First-principles data

Ca5Sn3F (space group I4/mcm)
functional: DFT (r2SCAN)
total spin magnetic moment with spin-orbit coupling: 0.57 μB per formula unit

Ag3PbBr2F6 (space group C2/m)
functional: DFT (r2SCAN)
total spin magnetic moment with spin-orbit coupling: 0.78 μB per formula unit

U2SeS3 (space group R-3m)
functional: r2SCAN+rVV10
total spin magnetic moment with spin-orbit coupling: 3.77 μB per formula unit

TaNi9As2 (space group P4/mmm)
functional: DFT (r2SCAN)
total spin magnetic moment with spin-orbit coupling: 1.87 μB per formula unit

Ni12SnGe3 (space group P4/mmm)
functional: DFT (r2SCAN)
total spin magnetic moment with spin-orbit coupling: 0.41 μB per formula unit

Rb4LiPu3O12 (space group I4/m)
functional: r2SCAN+U
total spin magnetic moment with spin-orbit coupling: 2.75 μB per formula unit

Ti4Ir2N (space group Fd-3m)
functional: DFT (r2SCAN)
total spin magnetic moment with spin-orbit coupling: 0.11 μB per formula unit

Ni5Sn (space group Cmmm)
functional: DFT (r2SCAN)
total spin magnetic moment with spin-orbit coupling: 2.06 μB per formula unit

Tl6Mn3Br14 (space group P1)
functional: r2SCAN+U+rVV10
total spin magnetic moment with spin-orbit coupling: 5.00 μB per formula unit